| Crystal | Symmetry | Method | Volume of the conventional unit cell (20 atoms) [Å³] | Volume per atom [Å³] |
|---|---|---|---|---|
| InIrS₃ | P2₁/c, monoclinic | r²SCAN | 372.0 | 18.60 |